Simulation summary

DFT-r2SCAN gives BaP$_{4}$O$_{11}$ (space group No. 14) a hole effective mass m$_{h}$* at 11° to the [10$\bar{1}$] axis of 34 mₑ.
DFT-r2SCAN gives SrLaMgNbO6 (space group I-4) an effective hole mass parallel to the ab plane of 2.4 mₑ and a c-axis hole effective mass of 2.9 mₑ.
r2SCAN+rVV10 gives C20H16N6O8S2 (space group P-1) a m*$_{h}$,a of 1.7 mₑ.
r2SCAN+rVV10 predicts that Bi2GaS4Cl (space group C2/m) has a hole effective mass m$_{h}$* at 4° to the [101] axis of 0.58 mₑ, a m$_{h}$* (∥ b) of 0.64 mₑ and a hole effective mass m$_{h}$* at 16° to the [10$\bar{1}$] axis of 4.8 mₑ.